monoclinic HoMoO4Cl (space group C2/m), at 300 K by r2SCAN → cubic-to-harmonic force ratio in percent at classical thermal displacements 14, 100 × τ_4ph⁻¹/τ_total⁻¹ for heat-carrying modes 20, coherences' conductivity κC as a percentage of total lattice thermal conductivity 18
hexagonal tungsten sulfoselenide (WSeS) (space group P-6m2), at 600 K by r2SCAN+rVV10 → cubic-to-harmonic force ratio in percent at classical thermal displacements 17, 100 × τ_4ph⁻¹/τ_total⁻¹ for heat-carrying modes 9, coherences' conductivity κC as a percentage of total lattice thermal conductivity 0.00
tetragonal Ga2GeSe (space group I-42d), at 600 K by r2SCAN → cubic-to-harmonic force ratio in percent at classical thermal displacements 26, 100 × τ_4ph⁻¹/τ_total⁻¹ for heat-carrying modes 17, coherences' conductivity κC as a percentage of total lattice thermal conductivity 5
monoclinic LaCuMgS3 (space group P21/m), at 300 K by r2SCAN → cubic-to-harmonic force ratio in percent at classical thermal displacements 20, 100 × τ_4ph⁻¹/τ_total⁻¹ for heat-carrying modes 9, coherences' conductivity κC as a percentage of total lattice thermal conductivity 10
orthorhombic Ba2YInO5 (space group Cmc21), at 300 K by r2SCAN → cubic-to-harmonic force ratio in percent at classical thermal displacements 19, 100 × τ_4ph⁻¹/τ_total⁻¹ for heat-carrying modes 11, coherences' conductivity κC as a percentage of total lattice thermal conductivity 13
KNbS2 (space group P63/mmc), at 600 K by r2SCAN → cubic-to-harmonic force ratio in percent at classical thermal displacements 21, 100 × τ_4ph⁻¹/τ_total⁻¹ for heat-carrying modes 16, coherences' conductivity κC as a percentage of total lattice thermal conductivity 2
orthorhombic YMnS3 (space group Pnma), at 300 K by r2SCAN → cubic-to-harmonic force ratio in percent at classical thermal displacements 18, 100 × τ_4ph⁻¹/τ_total⁻¹ for heat-carrying modes 11, coherences' conductivity κC as a percentage of total lattice thermal conductivity 20
monoclinic rubidium 2-thiobarbiturate (RbC4O2N2H3S) (space group C2/m), at 300 K by r2SCAN → cubic-to-harmonic force ratio in percent at classical thermal displacements 13, 100 × τ_4ph⁻¹/τ_total⁻¹ for heat-carrying modes 22
monoclinic Y2MgTe4 (space group C2/m), at 600 K by r2SCAN+rVV10 → cubic-to-harmonic force ratio in percent at classical thermal displacements 29, 100 × τ_4ph⁻¹/τ_total⁻¹ for heat-carrying modes 11, coherences' conductivity κC as a percentage of total lattice thermal conductivity 12
CuAu-ordered GaAlN2, at 300 K by r2SCAN → cubic-to-harmonic force ratio in percent at classical thermal displacements 13, 100 × τ_4ph⁻¹/τ_total⁻¹ for heat-carrying modes 2, coherences' conductivity κC as a percentage of total lattice thermal conductivity 0.00
tetragonal Cu2MnGeS4 (space group I-42m), at 600 K by r2SCAN → cubic-to-harmonic force ratio in percent at classical thermal displacements 30, 100 × τ_4ph⁻¹/τ_total⁻¹ for heat-carrying modes 29, coherences' conductivity κC as a percentage of total lattice thermal conductivity 8
Na3RuO4 (space group C2/m), at 300 K by r2SCAN → cubic-to-harmonic force ratio in percent at classical thermal displacements 18, 100 × τ_4ph⁻¹/τ_total⁻¹ for heat-carrying modes 16, coherences' conductivity κC as a percentage of total lattice thermal conductivity 23
rhombohedral Ba3SrRhO6 (space group R-3c), at 300 K by r2SCAN → cubic-to-harmonic force ratio in percent at classical thermal displacements 16, 100 × τ_4ph⁻¹/τ_total⁻¹ for heat-carrying modes 4, coherences' conductivity κC as a percentage of total lattice thermal conductivity 9
monoclinic ZnMnGa4Se8 (space group C2), at 300 K by r2SCAN+rVV10 → cubic-to-harmonic force ratio in percent at classical thermal displacements 19, 100 × τ_4ph⁻¹/τ_total⁻¹ for heat-carrying modes 9, coherences' conductivity κC as a percentage of total lattice thermal conductivity 2
DyNiSb (space group F-43m), at 600 K by r2SCAN → cubic-to-harmonic force ratio in percent at classical thermal displacements 20, 100 × τ_4ph⁻¹/τ_total⁻¹ for heat-carrying modes 14, coherences' conductivity κC as a percentage of total lattice thermal conductivity 3
cubic TiFeIrAl (space group F-43m), at 600 K by r2SCAN → cubic-to-harmonic force ratio in percent at classical thermal displacements 13, 100 × τ_4ph⁻¹/τ_total⁻¹ for heat-carrying modes 5, coherences' conductivity κC as a percentage of total lattice thermal conductivity 1
rhombohedral ZnPtO3 (space group R-3), at 600 K by r2SCAN → cubic-to-harmonic force ratio in percent at classical thermal displacements 19, 100 × τ_4ph⁻¹/τ_total⁻¹ for heat-carrying modes 21, coherences' conductivity κC as a percentage of total lattice thermal conductivity 7
antiperovskite Ca3BiN (space group Pm-3m), at 300 K by r2SCAN → cubic-to-harmonic force ratio in percent at classical thermal displacements 14, 100 × τ_4ph⁻¹/τ_total⁻¹ for heat-carrying modes 8, coherences' conductivity κC as a percentage of total lattice thermal conductivity 5
tetragonal CrZrTaO6 (space group P42nm), at 300 K by r2SCAN+U → cubic-to-harmonic force ratio in percent at classical thermal displacements 14, 100 × τ_4ph⁻¹/τ_total⁻¹ for heat-carrying modes 7, coherences' conductivity κC as a percentage of total lattice thermal conductivity 5
cubic HfAuAl (space group F-43m), at 600 K by r2SCAN → cubic-to-harmonic force ratio in percent at classical thermal displacements 19, 100 × τ_4ph⁻¹/τ_total⁻¹ for heat-carrying modes 16, coherences' conductivity κC as a percentage of total lattice thermal conductivity 0.00
tetragonal YBiV2O8 (space group I-4m2), at 300 K by r2SCAN → cubic-to-harmonic force ratio in percent at classical thermal displacements 14, 100 × τ_4ph⁻¹/τ_total⁻¹ for heat-carrying modes 11, coherences' conductivity κC as a percentage of total lattice thermal conductivity 11
cubic Mg3HgS4 (space group P-43m), at 300 K by r2SCAN → cubic-to-harmonic force ratio in percent at classical thermal displacements 23, 100 × τ_4ph⁻¹/τ_total⁻¹ for heat-carrying modes 23, coherences' conductivity κC as a percentage of total lattice thermal conductivity 4
Ca3SiO (space group Pnma), at 300 K by r2SCAN → cubic-to-harmonic force ratio in percent at classical thermal displacements 14, 100 × τ_4ph⁻¹/τ_total⁻¹ for heat-carrying modes 16, coherences' conductivity κC as a percentage of total lattice thermal conductivity 15
alpha-triphosphorus pentanitride (space group C2/c), at 600 K by r2SCAN → cubic-to-harmonic force ratio in percent at classical thermal displacements 15, 100 × τ_4ph⁻¹/τ_total⁻¹ for heat-carrying modes 33, coherences' conductivity κC as a percentage of total lattice thermal conductivity 21
double perovskite Ba2YOsO6, at 300 K by r2SCAN → cubic-to-harmonic force ratio in percent at classical thermal displacements 16, 100 × τ_4ph⁻¹/τ_total⁻¹ for heat-carrying modes 18, coherences' conductivity κC as a percentage of total lattice thermal conductivity 3
triclinic LiH2C5O4 (space group P-1), at 300 K by r2SCAN → cubic-to-harmonic force ratio in percent at classical thermal displacements 12
CrSe2 (space group P63/mmc), at 600 K by r2SCAN+rVV10 → cubic-to-harmonic force ratio in percent at classical thermal displacements 23, 100 × τ_4ph⁻¹/τ_total⁻¹ for heat-carrying modes 7, coherences' conductivity κC as a percentage of total lattice thermal conductivity 0.00
ErMoO4F (space group P21/c), at 300 K by r2SCAN → cubic-to-harmonic force ratio in percent at classical thermal displacements 14, 100 × τ_4ph⁻¹/τ_total⁻¹ for heat-carrying modes 14, coherences' conductivity κC as a percentage of total lattice thermal conductivity 13
monoclinic BaPt4As6 (space group C2/c), at 300 K by r2SCAN → cubic-to-harmonic force ratio in percent at classical thermal displacements 13, 100 × τ_4ph⁻¹/τ_total⁻¹ for heat-carrying modes 3, coherences' conductivity κC as a percentage of total lattice thermal conductivity 1
rhombohedral ZnAlAsS (space group R3m), at 600 K by r2SCAN → cubic-to-harmonic force ratio in percent at classical thermal displacements 24, 100 × τ_4ph⁻¹/τ_total⁻¹ for heat-carrying modes 20, coherences' conductivity κC as a percentage of total lattice thermal conductivity 2
tetragonal ZnGaAlSe4 (space group I-4), at 300 K by r2SCAN → cubic-to-harmonic force ratio in percent at classical thermal displacements 18, 100 × τ_4ph⁻¹/τ_total⁻¹ for heat-carrying modes 8, coherences' conductivity κC as a percentage of total lattice thermal conductivity 1
Ba2Ca2Cu3HgO8 (space group P4/mmm), at 600 K by r2SCAN → cubic-to-harmonic force ratio in percent at classical thermal displacements 29, 100 × τ_4ph⁻¹/τ_total⁻¹ for heat-carrying modes 17, coherences' conductivity κC as a percentage of total lattice thermal conductivity 22